Calculated properties

Q: What does r²SCAN+D4 give for AgBa2 in I4/mmm, no. 139?
A: The unit cell volume (Z = 2) is 257.9 Å³.

Task: estimate the DFT (r2SCAN) result for RuSi2Th in Cmcm, no. 63.
Answer: conventional cell volume 295.5 Å³, number of formula units Z 4 and volume per atom 18.47 Å³